First-principles data

luzonite Ga3AlAs4 (P-43m), Ga vacancy, in the growth that favours it most by r2SCAN with HSE06 band edges (remark: further charges may be stable) -> E_form at the VBM (q = +3) 2.31 eV, E_form at the VBM (q = +2) 2.75 eV, E_form at the VBM (q = +1) 2.83 eV, E_form at the VBM (q = 0) 3.13 eV, E_form at the VBM (q = -1) 3.36 eV, E_form at the VBM (q = -2) 4.04 eV
Na2TlIn6 (R-3m) by r2SCAN -> calculated E_gap 0.0 eV
La3IrIn3Ge2 (P-62m, no. 189) by r2SCAN -> V_zz(La) -2.80 ×10²¹ V/m², size of the La NMR quadrupolar coupling C_Q 14.0 MHz, position of the highest-frequency peak in the lanthanum NQR spectrum 2.79 MHz, V_zz(In) -16.4 ×10²¹ V/m², asymmetry parameter η of the In EFG tensor 0.25
Ir3Zn4 (P63/m, no. 176) by r2SCAN -> Fermi-level density of states g(E_F) in the presence of SOC 0.45 per eV per atom, cohesive energy with SOC 3.73 eV atom⁻¹
BiAuF6 (P41212, no. 92) by r2SCAN -> E above hull 0.0 meV atom⁻¹, cohesive energy (E_coh) 3.27 eV atom⁻¹, density 6.68 g/cm^3, formation energy E_f calculated with spin–orbit coupling (SOC) -1.840 eV atom⁻¹
LaNiSb2(100) surface (P4/nmm, no. 129), terminated by LaNiSb2 over LaNiSb2 by r2SCAN -> mean tensile surface stress (τ_11 + τ_22)/2 1.0 N/m
Mo2Pd3Pt2 (C2/m) by r2SCAN -> avg. Bader charge (Mo) 0.93 e, avg. Bader charge (Pd) -0.22 e, avg. Bader charge (Pt) -0.60 e
Ba8Pt3Ag (R-3m) by r2SCAN+rVV10 -> free-carrier plasma frequency 2.45 eV, root-mean-square Fermi velocity 3.84 ×10⁵ m/s, product of resistivity and mean free path 34.1 ×10⁻¹⁶ Ω m², spin polarization P of the electric current -1 %